Calculated properties

| crystal | symmetry | theory | remark | total spin moment [μB/formula unit] |
|---|---|---|---|---|
| Li2Fe3O5 | P-1 | DFT-r2SCAN | - | 9.0 |
| MgMn6Ge6 | P6/mmm, #191 | DFT-r2SCAN | the magnetic order is undecided | 0.00 |
| Ta2H (ditantalum hydride) | R3, #146 | DFT-r2SCAN | - | 0.00 |
| Mn7FeNi8 | Fmmm, #69 | revPBE | another spin order may be lower | 34.48 |
| FeNiAl5 | Amm2 | DFT-PBE | - | 0.00 |
| Fe5Ge | P-3m1 | DFT-r2SCAN | - | 12.87 |
| Zr3Si2 | P4/mbm, #127 | DFT-r2SCAN | - | 0.00 |
| tetragonal dimanganese boride | I4/mcm, #140 | vdW-DF3-opt2 | in its own antiferromagnetic order | 0.00 |
| CrTcOF5·4H2O | P21 | r2SCAN+U+rVV10 | - | 0.00 |
| GeNS | Pbcn, #60 | DFT-r2SCAN | - | 0.00 |
| Mn4VFeGe2N2 | I422 | DFT-PBEsol | doubtful; another spin order may be lower | 3.36 |
| LaUS2 | R-3m, #166 | DFT-r2SCAN | - | 3.02 |
| B2 HfRu | Pm-3m | DFT-r2SCAN | - | 0.00 |
| NaPbLaSn(P2S6)2 | P1, #1 | SCAN | - | 0.00 |
| antifluorite lithium telluride | - | DFT-HSE06 | - | 0.00 |
| Ca2Ni16In | R3m | DFT-r2SCAN | - | 8.08 |